Simulation summary

vdW-DF3-opt2 predicts that As2TeSe2 (C2/m) has a volume per atom of 25 Å³/atom. PBEsol predicts that Ba₂IrZnN (P4/mmm) has a density of states within about 0.2 eV of the Fermi energy of 0.443 states/eV per atom. r2SCAN+rVV10 predicts that P4/mbm Hf3Si2(100) on P42/nmc ZrO2(001) has a smallest cross-interface atomic separation of 1.99 Å and an interface dipole of -0.19 eV. r2SCAN with HSE06 band edges predicts that a vacancy on the Sr sublattice in strontium thioaluminate (Fddd) (at (0.12, 0.12, 0.62) on the 8b Wyckoff position) (remark: further charges may be stable) has a no-phonon line energy for electron trapping by the defect in charge state -1 of 3.43 eV, a reorganisation energy λ for electron capture by a centre of charge -1 of 0.60 eV, a mean phonon energy ħω for electron capture at q = -1 of 40 meV, a lower-bound Huang-Rhys factor for capture of an electron by the defect with charge -1 of 15.0, a classical barrier for nonradiative electron capture in the -1 charge state of 3.34 eV and a luminescence band maximum for radiative capture of an electron by the defect with charge -1 of 2.83 eV.